DFT results

Within r²SCAN, ScPd3In2 in P-3m1 is found to have a CIELAB lightness of 72, a CIELAB a* (+ red, − green) of 2, a colour coordinate b* of 5 and a chroma (C*ab) of 5.
Within r²SCAN, Au2PtMg5 in Pbam, no. 55 is found to have a CIELAB lightness of 92, a CIELAB a* (+ red, − green) of -2, a colour coordinate b* of 6 and a chroma (C*ab) of 6.